First-principles data

* cubic Ni4CdBi (F-43m, #216): r²SCAN total spin moment 0.00 μB/formula unit
* TlPd3Se5 (P31m): r²SCAN total spin moment 0.00 μB/formula unit
* V3Fe4 (I4/mmm): PBEsol (remark: doubtful; another spin order may be lower) total spin moment per formula unit 5.93 μB
* orthorhombic Cr2Ni3B6 (Amm2, #38): PBE magnetic moment 0.00 μB per formula unit
* trigonal GaTiSbO6 (P-31c, #163): r2SCAN+rVV10 magnetic moment per formula unit 0.00 μB
* cubic LiHo2Al (Fm-3m, #225): r²SCAN (remark: 4f moments left out) magnetic moment per formula unit 0.00 μB
* Cs2CeI6 (Fm-3m): PBE magnetic moment per formula unit 0.00 μB
* trigonal Li5Sc2Nb2C3 (P-3m1, #164): r²SCAN magnetic moment per formula unit 0.70 μB
* cubic LuN (Fm-3m, #225): r²SCAN magnetic moment per formula unit 0.00 μB
* A15 Ti3Ir: r²SCAN total magnetic moment 0.35 μB per formula unit
* dehydroxylated pyrophyllite (Al2Si4O11) (P-1, #2): r2SCAN+rVV10 total spin moment 0.00 μB per formula unit
* rhombohedral Li2MgHf2N4 (R-3m, #166): r²SCAN magnetic moment 0.00 μB per formula unit
* monoclinic ScBrCl4 (C2/c, #15): r2SCAN+rVV10 net magnetic moment 0.00 μB per formula unit
* hexagonal Fe3SSe2 (P6_3/mmc, #194): PBE (remark: another spin order may be lower) magnetic moment per formula unit 7.04 μB
* cubic YNi3Al4O12 (Im-3, #204): r²SCAN net magnetic moment 1.0 μB/formula unit
* CsKCaSi4 (P21/m): r²SCAN magnetic moment per formula unit 0.00 μB
* orthorhombic SrPbHf2O6 (Pmn2_1, #31): r²SCAN total spin moment per formula unit 0.00 μB
* monoclinic PdSO3 (P2_1/m, #11): vdW-DF3-opt2 total magnetic moment 0.00 μB per formula unit
* cubic Ru2TaIn (Fm-3m, #225): r2SCANh magnetic moment 0.00 μB per formula unit
* LaGdAl4 (F-43m): r²SCAN total spin moment 7.77 μB/formula unit
* orthorhombic BaBe2O3 (Fddd, #70): r2SCAN+rVV10 net moment 0.00 μB/formula unit
* rhombohedral NaYTe2 (R-3m, #166): HSE06 magnetic moment per formula unit 0.00 μB
* monoclinic CsTlCoBr4 (P2_1/m, #11): r2SCAN+U+rVV10 total spin moment per formula unit 0.00 μB
* Cs3Sn2Br9 (Pnma): r2SCAN+rVV10 total magnetic moment 0.00 μB per formula unit